Calculated properties

According to rVV10, Ag2TeI6 (space group #148) has a unit cell volume (hexagonal axes, 27 atoms) of 971.3 Å³.
At the r2SCAN+rVV10 level, Rb3Tl4Br7 (space group #65) shows a unit-cell volume (28 atoms) of 898.8 Å³.
According to MS-B86bl, CuAl2SbSe2 (space group #119) has a conventional cell volume (12 atoms) of 294.3 Å³ and a volume per atom of 24.53 Å³.
At the r2SCAN level, LiPdIn4 (space group Pmma) shows a cell volume (12 atoms) of 268.9 Å³ and a volume per atom of 22.41 Å³.